Simulation summary

Task: estimate the LDA result for 4H-ZnS.
Answer: unit-cell volume 149.7 Å³, number of formula units Z 4 and volume per atom 18.71 Å³

Q: What does GFN1-xTB (tight binding) give for Ga3P2As [P3m1]?
A: The unit-cell volume (6 atoms) is 137.8 Å³.

Q: What does r²SCAN+rVV10 give for Sn2SeSTe2 [Pm]?
A: The unit-cell volume is 173.1 Å³ and the number of atoms in the cell is 6.

Task: estimate the CHGNet 0.3.0 (machine-learned potential) result for ZrC2 [P6/mmm].
Answer: unit-cell volume 29.75 Å³ and number of atoms in the cell 3